LaMgPtGe2 [I-4m2] by DFT (PBEsol) -> bulk modulus 102 GPa